Calculated properties

Formula  Space group  Method  Remark  Result
RhAuGa4  Imma  r2SCAN meta-GGA  -  average Bader volume of Rh 20.4 Å^3; average Bader volume of Au 24.5 Å^3; average Bader volume of Ga 15.3 Å^3
WSiC2  P63mc  DFT-LDA  doubtful: it includes the strain energy of another functional's geometry  E_f 0.3 eV/atom